Task: estimate the TPSS result for RhMg<sub>2</sub> (space group I4/mcm).
Answer: E<sub>form</sub> -0.31 eV per atom

Q: What does r²SCAN+rVV10 give for Pmmn Cu3Sn(100) on P2/c Lu2WO6(101)?
A: The smallest cross-interface atomic separation is 2.05 Å and the interface dipole (ID) is 0.25 eV.